compound, space group, system, method, remark, result, observed
NbI5, P-1, -, r²SCAN+rVV10, -, main component V_zz of the EFG tensor at Nb -5.32 ×10²¹ V/m²; η_Q(Nb) 0.66; size of the Nb NMR quadrupolar coupling C_Q 41.2 MHz; highest nuclear quadrupole resonance frequency of niobium 6.62 MHz, -
Ir2ZrSi2, #139, -, DFT-r2SCAN, -, mean Bader atomic volume of zirconium 14.1 Å3; mean Bader atomic volume of iridium 20.5 Å3; mean Bader atomic volume of silicon 11.1 Å3, -
CrTmO4, #98, -, r²SCAN+U, -, 300 K effective density of valence-band states N_V 5.1e+20 per cm³; VB1–VB2 splitting in the spin channel of the VBM 0.00 eV; separation of the valence-band edges of the two spin channels 2.07 eV, -
"RhSi on Si(001), with segregated Ag", -, -, r²SCAN with HSE06 band edges, this method failed its lab check, Schottky barrier height for electrons 0.69 eV; Schottky barrier height for holes 0.43 eV, -
Cu4LaP3, #129, -, DFT-r2SCAN, -, size of the Cu NMR quadrupolar coupling C_Q 6.04 MHz; highest nuclear quadrupole resonance frequency of copper 3.39 MHz, -
interface between Ta and SiGe(110), -, -, r²SCAN with HSE06 band edges, -, Schottky barrier height for electrons 0.618 eV; Schottky barrier height for holes 0.417 eV, -
PbOsF7, P-1, -, DFT-HSE06, -, computed minimum direct band gap 3.59 eV, -
Rh3Ti2Ge, #65, -, DFT-r2SCAN, -, Fermi-level DOS projected onto Ti 3d orbitals (per eV per Ti atom) 1.41; Fermi-level DOS projected onto Rh 4d orbitals (per eV per Rh atom) 0.53; Fermi-level DOS projected onto Ge 4s orbitals (per eV per Ge atom) 0.060; Fermi-level DOS projected onto Ge 4p orbitals (per eV per Ge atom) 0.30, -
amorphous Dy0.9Al0.1O1.5–GaN interface, -, -, r²SCAN with hybrid band edges, a learned potential made the glass; this method failed a lab check: barrier for electrons; 4f levels left out, electron injection barrier 1.341 eV, -
In3Au4, #139, -, DFT-r2SCAN, -, elastic stiffness constant C11 52.4 GPa; elastic stiffness constant C12 37.6 GPa; elastic stiffness constant C13 55.3 GPa; elastic stiffness constant C33 233 GPa; elastic stiffness constant C44 0.1 GPa; elastic stiffness constant C66 9.6 GPa, -
Mn3ScGe2, #194, -, r²SCAN+SOC, -, orbital moment of Sc for a-axis magnetisation -0.003 Bohr magnetons, -
double perovskite OsYSr2O6, -, -, DFT-r2SCAN, -, minimum Os–O interatomic distance 1.96 Å; minimum Y–O interatomic distance 2.22 Å; minimum Sr–O interatomic distance 2.54 Å, -
amorphous Si71Al15B14 oxide, -, -, r²SCAN+rVV10, a learned potential made the glass, dens. 2.173 g/cm^3; elastic modulus 62.099 GPa; ⟨CN_cation⟩ 3.842; avg. bond length 1.607 Å; formation energy -2.922 eV per atom, -
LaNiCuSi2, P4/nmm, -, DFT-PBEsol, without LO-TO splitting, highest Γ-point phonon frequency 334 cm^-1, -
Sc6TeSe3, P21/m, -, DFT-r2SCAN, -, minimum Sc–Se interatomic distance 2.63 Å; minimum Sc–Te interatomic distance 2.90 Å, -
ordered Mg0.5Hg0.5Se, #115, Hg vacancy defect, r²SCAN+rVV10 with HSE06 band edges, further charges may be stable, number of unpaired spins in charge state +2 0.00; number of unpaired spins in charge state 0 0.00; number of unpaired spins in charge state -1 1; number of unpaired spins in charge state -2 0.00, -
Cu2BiF8, #97, -, DFT-HSE06, -, computed band gap in one spin channel 4.31 eV, -
Nb3Bi/amorphous ZrO2, -, -, r²SCAN with HSE06 band edges, a learned potential made the glass; doubtful, Schottky barrier height for holes 3.77 eV, -
brookite titanium(IV) oxide, #61, -0.8% uniaxial strain along [001], DFT-PBEsol, -, lowest Γ-point phonon frequency excluding acoustic modes (imaginary reported as negative) 121.5 cm^-1; mean electronic dielectric constant ε_∞ 7.089; mean long-wavelength refractive index 2.663, "unstrained TiO2 (brookite, Pbca): refractive index 2.7; unstrained TiO2 (rutile, P42/mnm): electronic permittivity 7 (single crystal, direction not clearly stated)"
Zr6N5, C2/m, -, DFT-r2SCAN, -, total e–ph coupling constant 0.58; Σλ_ν/λ for the three lowest phonon branches (ν = 1–3) 14 %; superconducting T_c 4.3 K; anisotropic T_c 4.6 K; McMillan T_c 4.9 K; T_c^AD 5.0 K, -
ordered Mg0.5Zn0.5Te, #115, 1 + 1 superlattice, DFT-PBEsol, -, average volume per atom 30.6 Å^3/atom, -
C2H3CuN4, P21/c, -, DFT-HSE06, -, computed energy band gap 3.84 eV, -
sphalerite-type cadmium(II) telluride, -, tellurium divacancy, DFT-HSE06, -, metastable E(4+/3+) - E_VBM 0.63 eV; metastable E_CBM - E(4+/3+) 0.89 eV; metastable E(3+/2+) - E_VBM 0.10 eV; metastable E_CBM - E(3+/2+) 1.41 eV; metastable E(2+/+) - E_VBM 1.39 eV; metastable E_CBM - E(2+/+) 0.12 eV, -
AlGa2ScN4, #25, -, TPSS, doubtful: it includes the strain energy of another functional's geometry, ΔE_f -0.98 eV per atom, -